Calculated properties

compound, space group, functional, remark, result
RbCaH3, Pm-3m, M06-SX, -, unit cell volume 95.08 Å³; number of formula units Z 1
ZnTe, -, DFT-PBEsol, -, volume of the conventional unit cell 223.4 Å³; number of atoms in the cell 8; volume per atom 27.93 Å³
Y2S3, #164, rVV10, -, unit cell volume (Z = 1) 119.1 Å³
Zr2SbO2, #69, DFT-PBEsol, doubtful: it relaxed to a cell whose proportions differ from the given one's by over 8%, unit cell volume (Z = 4) 306.7 Å³
CaAg2As2, #164, DFT-PBEsol, -, cell volume V 106.8 Å³; number of atoms in the cell 5
Zn2Hg3STe4, #8, SG4, -, volume of the conventional unit cell 594.3 Å³; number of formula units Z 2
TaHfWC3, #107, PET-OMAD-S (machine-learned potential), -, cell volume 132.8 Å³; number of atoms in the cell 12; volume per atom 11.07 Å³
In2GaAlO6, R3, DFT-PBEsol, -, "volume of the unit cell (hexagonal axes, 30 atoms) 319.4 Å³"
Pt3RhNi2Al6, #107, r²SCAN+rVV10, -, unit-cell volume 318.4 Å³; number of atoms in the cell 24; volume per atom 13.26 Å³
Pt2Co3Ni3, #99, DFT-PBEsol, -, volume of the unit cell (8 atoms) 93.45 Å³
In8P7As, #146, optB88-vdW, -, conventional cell volume (hexagonal axes) 1194 Å³; number of formula units Z 3; volume per atom 24.88 Å³
Sc6RuBi2, P-62m, r²SCAN+rVV10, -, unit-cell volume 206.3 Å³; number of formula units Z 1
Cs3Ni2I7, #139, r²SCAN+rVV10, -, cell volume V (Z = 2) 920.9 Å³; volume per atom 38.37 Å³
CoPt2NiV4, #6, SevenNet-0 (machine-learned potential), -, unit-cell volume (Z = 1) 105.8 Å³
Y2NiSi3, #187, PET-OMat-S (machine-learned potential), -, unit cell volume (6 atoms) 111.0 Å³
3R-CuInO2, -, SevenNet-0 (machine-learned potential), -, volume of the conventional unit cell (hexagonal axes) 170.5 Å³; number of formula units Z 3
Ru2CoPtAl4, #123, DFT-PBEsol, -, conventional cell volume 103.7 Å³; number of atoms in the cell 8; volume per atom 12.97 Å³
MgCrB4, #119, DFT-r2SCAN, -, unit-cell volume 99.00 Å³; number of formula units Z 2; volume per atom 8.250 Å³
IrInBi, #216, PET-MAD-S 1.6 (machine-learned potential), -, volume of the unit cell 277.5 Å³; number of formula units Z 4
HfW3Se7Te, #156, vdW-DF-cx, -, unit cell volume 259.4 Å³; number of atoms in the cell 12
LiSbSe2, #141, MACE-MPA-0 (machine-learned potential), -, unit cell volume 372.7 Å³; number of atoms in the cell 16
Ti4MnRh3, #123, DFT-r2SCAN, -, cell volume (8 atoms) 114.0 Å³
Mo4Ni2N, #227, DFT-r2SCAN, -, volume of the conventional unit cell 1401 Å³; number of atoms in the cell 112; volume per atom 12.51 Å³
Hg5S2Te3, #44, PET-OMat-S+D3(BJ) (machine-learned potential), -, volume of the unit cell 622.4 Å³; number of formula units Z 2; volume per atom 31.12 Å³